Simulation summary

- BZT (Ba₃O₉Ta₂Zn), valence-band holes: r2SCAN+SOC 900 K Seebeck coefficient when doped to 1e+18 carriers per cubic centimeter 876 uV/K, 900 K Seebeck coefficient when doped to 1e+19 carriers per cubic centimeter 678 uV/K, 900 K Seebeck coefficient when doped to 1e+20 carriers per cubic centimeter 479 uV/K, 900 K Seebeck coefficient when doped to 1e+21 carriers per cubic centimeter 280 uV/K
- B6P [R-3m], holes: HSE06+SOC 900 K Seebeck coefficient when doped to 1e+18 carriers per cubic centimeter 693 uV/K, 900 K Seebeck coefficient when doped to 1e+19 carriers per cubic centimeter 497 uV/K, 900 K Seebeck coefficient when doped to 1e+20 carriers per cubic centimeter 315 uV/K, 900 K Seebeck coefficient when doped to 1e+21 carriers per cubic centimeter 172 uV/K